Calculations on Li2LaIn (Fm-3m) with r2SCAN yield a unit cell volume (16 atoms) of 362.6 Å³.